DFT results

| Compound | Space group | Functional | Result |
|---|---|---|---|
| Tc3Sb7 | Im-3m | DFT (r2SCAN) | unit cell volume (Z = 4) 856.8 Å³ |
| Pb5CdSe6 | C2/m | DFT (PBEsol) | cell volume V 657.1 Å³; number of formula units Z 2; volume per atom 27.38 Å³ |
| MgSe | Pmmn | SCAN+rVV10 | unit cell volume (Z = 6) 331.4 Å³ |
| Y4ZnGa3 | Imm2 | DFT (r2SCAN) | volume of the unit cell (16 atoms) 381.1 Å³ |
| LaYO3 | P-6m2 | MACE-MPA-0+D3(BJ) (machine-learned potential) | unit cell volume 103.3 Å³; number of formula units Z 1 |
| BiTaO4 | Cmmm | MACE-MPA-0 (machine-learned potential) | unit-cell volume 174.7 Å³; number of formula units Z 2 |
| In2Ga5As7 | R3m | PET-OMAD-S (machine-learned potential) | unit cell volume (hexagonal axes) 1020 Å³; number of formula units Z 3 |
| Sr2AuSb | Fm-3m | PET-OMat-S (machine-learned potential) | volume of the unit cell 498.3 Å³; number of atoms in the cell 16; volume per atom 31.14 Å³ |
| HfTiCl8 | P2 | optB88-vdW | unit-cell volume 250.8 Å³; number of formula units Z 1 |
| ordered NbMo0.5W0.5 | Imm2 | hybrid DFT (HSE06) | volume of the unit cell (8 atoms) 131.9 Å³; volume per atom 16.49 Å³ |
| Al3Sb2As | Cmcm | DFT (r2SCAN) | volume of the conventional unit cell 519.5 Å³; number of atoms in the cell 24 |
| CsPbBr3 | R-3c | DFT (r2SCAN) | cell volume (hexagonal axes, Z = 6) 1229 Å³ |
| Ti2N2Te | P-3m1 | TM | unit-cell volume (Z = 1) 70.61 Å³ |
| TiWO5 | Pmn21 | DFT (PBE) | conventional cell volume (Z = 2) 189.7 Å³; volume per atom 13.55 Å³ |
| C8H4N8Tl2 | C2/c | r²SCAN+rVV10 | volume of the conventional unit cell (88 atoms) 1054 Å³ |
| CdP2 | Pna21 | DFT (LDA) | cell volume V 266.3 Å³; number of formula units Z 4; volume per atom 22.19 Å³ |